Calculated properties

compound & symmetry & theory & remark & result \\
\hline
orthorhombic HfHo$_2$S$_5$ & Pnma, #62 & DFT-HSE06 & 4f levels left out & computed min. direct gap 2.03 eV; computed band gap with SOC 1.98 eV; computed lowest direct bandgap including spin-orbit interaction 1.98 eV \\
Fm-3m SrSe(100) on P-3m1 HfS2(0001) & - & r2SCAN+rVV10 & - & work of separation W$_{sep}$ 0.33 J m-2; shortest distance across the interface 3.45 Å; dipole-induced potential shift at the interface -0.52 eV \\